Simulation summary

* tetragonal ordered Sc2Hf0.5Ti0.5In3 [I4/mmm], +2.25% biaxial strain in the (001) plane: PBEsol+DMFT Sommerfeld coefficient 16.908 mJ/(mol K²)
* TiNi2P2 [P-3m1]: PBEsol+DMFT Sommerfeld coefficient 13.765 mJ/(mol K²)
* RhPd [P-3m1]: PBEsol+DMFT Sommerfeld coefficient 9.960 mJ/(mol K²)
* hexagonal V3Al [P6_3/mmc]: PBEsol+DMFT Sommerfeld coefficient 18.380 mJ/(mol K²)
* orthorhombic YRu2AsP [Fmm2]: PBEsol+DMFT Sommerfeld coefficient 5.460 mJ/(mol K²)
* tetragonal ScRuCoP2 [I-4m2]: PBEsol+DMFT Sommerfeld coefficient 6.100 mJ/(mol K²)
* SrIrNiZn, (11-20)-oriented slab, about 8 Å thick: PBEsol+DMFT Sommerfeld coefficient 8.940 mJ/(mol K²)
* CaYRu2Si2 [P4mm]: PBEsol+DMFT Sommerfeld coefficient 8.730 mJ/(mol K²)
* tetragonal MgTaRh2 [I4/mmm], (100) face, 4.2 Å film: PBEsol+DMFT Sommerfeld coefficient 7.336 mJ/(mol K²)
* tetragonal CoNi7Si2 [I4/mmm]: PBEsol+DMFT (remark: not the ground state) Sommerfeld coefficient 97.99 mJ/(mol K²)
* Hf2VS4Te2 [C2/m]: PBEsol+DMFT Sommerfeld coefficient 52.011 mJ/(mol K²)
* TaCo3 [I4/mmm]: PBEsol+DMFT Sommerfeld coefficient 31.872 mJ/(mol K²)
* Co5Pt6Ni [Immm]: PBEsol+DMFT Sommerfeld coefficient 204.0 mJ/(mol K²)
* Co2NiSi3P6 [C2]: PBEsol+DMFT Sommerfeld coefficient 17.88 mJ/(mol K²)
* monoclinic Sr2Fe2BiSbN [Cm]: PBEsol+DMFT Sommerfeld coefficient 32.130 mJ/(mol K²)
* tetragonal SrFeRhP2 [I-4m2]: PBEsol+DMFT Sommerfeld coefficient 6.265 mJ/(mol K²)
* hexagonal W2Ir3Co3 [P-6m2]: PBEsol+DMFT Sommerfeld coefficient 25.224 mJ/(mol K²)
* A15 V3Ir [Pm-3n]: PBEsol+DMFT Sommerfeld coefficient 7.724 mJ/(mol K²)
* Zr2Ti2CoIrSi4 [C222]: PBEsol+DMFT Sommerfeld coefficient 26.37 mJ/(mol K²)
* monoclinic IrCo4Ni3 [C2/m]: PBEsol+DMFT Sommerfeld coefficient 140.64 mJ/(mol K²)
* tetragonal ordered Pt4PdZn0.5Hg0.5 [I4/mmm]: PBEsol+DMFT Sommerfeld coefficient 21.822 mJ/(mol K²)
* trigonal Zr2VS4Se2 [P3m1], at 4 GPa: PBEsol+DMFT Sommerfeld coefficient 16.263 mJ/(mol K²)
* tetragonal V3Mn2Co [P4/mmm]: PBEsol+DMFT Sommerfeld coefficient 37.140 mJ/(mol K²)
* rhombohedral LiRuO3 [R3c], (11-20) face, 5.0 Å film: PBEsol+DMFT Sommerfeld coefficient 12.105 mJ/(mol K²)